Computed values

Ca-La-Ga compound CaLa5Ga3 in #193; r2SCAN; magnitude of C_Q(Ga) 4.07 MHz; highest pure quadrupole resonance frequency of gallium 2.34 MHz
platinum aluminum antimonide (Pt9Al2Sb) in #123; r2SCAN; maximum ρλ over the transport axes 31.5 ×10⁻¹⁶ Ω m²
triniobium aluminide in #123; PBEsol; DOS near E_F (about ±0.2 eV) 0.675 states/eV per atom
Ca3Pd2Ge7 in Cmmm; r2SCAN; atomic volume 20.3 Å3/atom
nickel dioxide in #186; HSE06+D3(BJ); atomic volume 9.7 Å3/atom
Cs2PdAt6 in Fm-3m; r²SCAN+rVV10; lightness in the CIE L*a*b* color space 37; CIELAB a* 26; b* value -20; C* (CIELAB color) 33
barium gold gallium selenide (BaAuGaSe3) in #20; r2SCAN; atomic volume 28.3 Å3/atom
Pd8SiBi2 in #12; r2SCAN; maximum ρλ over the transport axes 27.1 ×10⁻¹⁶ Ω m²
LiYCl4 in I41/a; r2SCAN; conduction-band effective mass 5.20 m_e
Cr-Rh-Ni compound CrRh2Ni9 in #123; LDA (remark: doubtful); atomic volume 10.7 Å3/atom
Y2GeCl2 in P-3m1; HSE06; calculated electronic band gap 0.44 eV
lithium magnesium iron telluride (LiMg2Fe3Te6) in #162; r2SCAN; heat of formation -0.41 eV/atom